Simulation summary

With r²SCAN+U, we obtain for CoMnCrO₄ (#91) a CBM effective mass of 1.80 m_0.
Calculations on a CuGaSe₂(101) [I-42d]/ZnGeAs₂(101) [I-42d] heterostructure, fit 2 with r²SCAN+rVV10 with dielectric-dependent hybrid r²SCAN band edges (remark: this method missed its lab check) yield a barrier height for holes going from CuGaSe₂ to ZnGeAs₂ of -0.68 eV and a barrier height for electrons going from ZnGeAs₂ to CuGaSe₂ of -0.34 eV.
Calculations on Mn₂TaAl (#123) with DFT-r2SCAN yield an ωp of 4.06 eV, a Fermi velocity vF (rms) of 4.57 ×10⁵ m/s, a resistivity–mean free path product (ρλ) of 14.4 ×10⁻¹⁶ Ω m², a ħω_p,min of 3.70 eV, a Drude plasma energy (maximum over directions) of 4.70 eV and a ρλ product along the best axis of 11.1 ×10⁻¹⁶ Ω m².
Calculations on conduction electrons in claudetite II (As₂O₃) with HSE06 + SOC yield a thermopower S with 1e+18 carriers/cm³ at 900 K of -732 uV/K, a thermopower S with 1e+19 carriers/cm³ at 900 K of -534 uV/K, a thermopower S with 1e+20 carriers/cm³ at 900 K of -338 uV/K and a thermopower S with 1e+21 carriers/cm³ at 900 K of -157 uV/K.
With r²SCAN+rVV10, we obtain for MgCdTe₂ (#160) a CBM effective mass of 0.15 m_0.
Calculations on V2MoRh (Cmcm) with DFT-r2SCAN yield a density of electronic states at εF of 0.82 per eV per atom.
Calculations on MnP2S6 (C2) (at 600 K) with r²SCAN+rVV10 yield a median phonon mean free path for heat conduction of 34 nm, a median group speed of heat-conducting phonon modes of 3.1 km/s and a median τ of heat-carrying phonons of 9.4 ps.
Calculations on C7H6AgClO3 (C2/c) with r²SCAN+rVV10 yield an Ag 4d electron count per atom (filled states) of 9.8, a mean energy of the filled silver 4d states measured from the valence band edge of -2.46 eV, a H 1s electron count per atom (filled states) of 0.6, a mean energy of the filled hydrogen 1s states measured from the valence band edge of -6.35 eV, a C 2p electron count per atom (filled states) of 2.7 and a mean energy of the filled carbon 2p states measured from the valence band edge of -4.92 eV.